First-principles data

HfNiAs [Pnma] by r2SCAN meta-GGA => calculated energy band gap 0.00 eV
PdAuIn2 [P4/mmm] by HSE06 hybrid DFT => calculated energy band gap 0.00 eV
Ba3HfTi2O9 [P-3m1] by HISS+SOC => calculated energy band gap 4.37 eV
HfTi4N4 [I4/m] by HSE06 hybrid DFT => calculated energy band gap 0.00 eV
Ca3Ta4O12F2 [R-3m] by HSE06 hybrid DFT => calculated energy band gap 5.09 eV
Y4HfRh5 [P4/mmm], +1.5% uniaxial strain along [001], other dimensions held by HLE17 => calculated energy band gap 0.00 eV
TiPN3 [C2/c] by r2SCAN meta-GGA => calculated energy band gap 0.86 eV
Fe2PdPtNi4B4 [Amm2] by PBEsol+DMFT => calculated energy band gap 0.00 eV
BaPd2Sb2 [I4/mmm], +1.2% uniaxial strain along [100] by DFT-LDA => calculated energy band gap 0.00 eV
MoN [Pnma] by LDA (VWN) => calculated energy band gap 0.00 eV [measured: MoN (hexagonal, ordered, P63mc): band gap = 0 eV (a metal, no gap)]
Cu2InGaS4 [I-4] by HSE06 hybrid DFT => calculated energy band gap 1.72 eV
(110)-oriented ScHfAg4 surface [P4/mmm], 9.9 Å film by r²SCAN+SOC => calculated energy band gap 0.00 eV
TiNbP2 [R3m] by HSE06 hybrid DFT => calculated energy band gap 0.00 eV
Pb3Zn2STe4 [Cm] by vdW-DF3-opt1 => calculated energy band gap 0.79 eV
MoPt2 [Immm], -1% biaxial strain in the (010) plane by PBEsol+DMFT => calculated energy band gap 0.00 eV
La6CrSn2S14 [P1] by r2SCAN meta-GGA => calculated energy band gap 0.86 eV